When ZnCdSeTe (space group No. 160) is calculated with HSE06, the computed widest gap near the Fermi level is 0.841 eV and the computed gap between filled and empty levels is 0.841 eV.
When La2NiPdZn4 (space group Amm2) is calculated with r2SCAN, the mean Bader basin volume (La) is 22.4 Å³, the mean Bader basin volume (Ni) is 16.4 Å³, the mean Bader basin volume (Pd) is 21.0 Å³ and the mean Bader basin volume (Zn) is 18.0 Å³.
When Fe₃RuTi₄ (space group No. 139) (8 GPa) is calculated with MACE-MPA-0 (machine-learned potential), the volume is 12.9 Å³/atom.
We ran r2SCAN on GaCu₄Y₅ (space group No. 123) and found that its lattice constant a is 3.482 Å, its lattice constant c is 17.46 Å, its density is 6.028 g/cm³, its mean distance to the nearest neighbour is 3.008 Å and its shortest distance between two atoms is 2.996 Å.
We ran r2SCAN with HSE06 band edges on Al at the C position (Al(C)) in 8H-SiC (2b position, (x, y, z) = (1/3, 2/3, 0.22), growth chemical potentials giving the defect its lowest E_form) (remark: further charges may be stable) and found that its formation energy with Fermi level in mid gap is 7.27 eV.
When the (100) surface of ZnP2 (space group Pna21) (18.4 Å film) is calculated with r2SCAN, the surface ionization energy is 5.19 eV.
When Zn₇CaO₈ (space group No. 156) ((10-10) in-plane biaxial strain of +0.75%) is calculated with r2SCAN, the energy relative to the unstrained cell is 0.684 meV/atom and the mean in-plane stress, positive in tension is 1.182 GPa.
When AlSc₂Ga₂N₅ (space group No. 160) (6 GPa) is calculated with evGW0@r2SCAN, the computed smallest direct gap is 2.754 eV.
When Pr₃B₂O₆Cl₃ (space group No. 176) is calculated with r2SCAN (remark: 4f levels left out), the computed band gap is 5.32 eV.
When ε-In₂S₃ ([0001], [1-100] shear strain component = +1.5%) is calculated with HSE06, the mean distance to the nearest neighbour is 2.557 Å, the shortest distance from S to its first shell of neighbours is 2.555 Å and the longest distance from S to its first shell of neighbours is 2.724 Å.
We ran r2SCAN on BiYBa₂O₆ (space group No. 148) (T/K = 300) and found that its isochoric heat capacity is 2.21 MJ/(m³ K) and its cubic forces at classical thermal displacements percent of harmonic is 15.
When Pt₂RuTa (space group No. 139) is calculated with r2SCAN, the permittivity at 633 nm (ε1) is 9.7 and the permittivity at 633 nm (ε2) is 33.
When TaNi6Cd (space group P4/mmm) (-1% biaxial strain in the (001) plane) is calculated with PBEsol, the density of states within about 0.2 eV of the Fermi level is 0.819 states/eV per atom, the energy relative to the unstrained cell is 2.120 meV/atom and the mean in-plane stress, positive in tension is -2.697 GPa.
When Mg₂SrO₃ (space group No. 71) is calculated with r2SCAN, the bulk over shear modulus is 1.62, the longitudinal sound speed is 7.33 km/s, the transverse sound speed is 4.27 km/s, the mean sound speed is 4.74 km/s, the Debye temperature is 612 K and the minimum lattice thermal conductivity is 1.7 W/(m K).
When ZnRh₅ (space group No. 65) is calculated with r2SCAN, the reflectance (450 nm) is 73 %, the reflectance (550 nm) is 75 %, the reflectance (633 nm) is 76 % and the reflectance (650 nm) is 77 %.
When AuCoNa₂H₆ (space group No. 164) is calculated with r2SCAN, the mean Bader charge (Na) is 0.86 e, the mean Bader charge (Co) is 0.33 e, the mean Bader charge (Au) is -0.12 e and the mean Bader charge (H) is -0.32 e.
We ran r2SCAN on SnZr₂GeTe₂ (space group No. 115) and found that its interband ε2 (3 eV) is 19 and its interband ε2 (5 eV) is 12.
We ran AM05 on In2Zn2O5 (space group P-3m1) (remark: doubtful) and found that its hole mass (harmonic mean over directions) is 1.701 m_e.
We ran HSE06 + SOC on the InP–In₀.₅Al₀.₅As heterointerface, strained to InP (110) and found that its electron barrier from the first layer into the second is 0.220 eV, its hole barrier from the first layer into the second is -0.185 eV, its computed first layer's gap is 1.384 eV and its computed second layer's gap is 1.420 eV.
We ran r2SCAN on GaZnEr (space group No. 186) and found that its superconducting temperature at other mu star without 4f moments (0.10) is 0.00 K and its superconducting temperature at other mu star without 4f moments (0.16) is 0.00 K.
We ran r2SCAN+rVV10 on AsPSe4 (space group C2/c) and found that its mean Bader charge (As) is 0.60 e, its mean Bader charge (P) is 0.52 e and its mean Bader charge (Se) is -0.28 e.
When the (10-10) surface of PdPtGe (space group P63mc) (7.1 Å film) is calculated with r2SCAN, the density of states within about 0.2 eV of the Fermi level is 0.496 states/eV per atom.
We ran r2SCAN on Pb₄SSe₂Te (space group No. 160) (remark: without LO-TO splitting) and found that its highest zone-center phonon is 198 cm-1.
We ran r2SCAN+rVV10 on Ge–As–Se glass (31 at.% Ge, 28 at.% As and 41 at.% Se) (remark: a learned potential made the glass) and found that its density is 4.572 g/cm³, its Young's modulus is 25.354 GPa, its mean coordination is 2.893, its mean bond length is 2.441 Å and its formation energy is -0.073 eV/atom.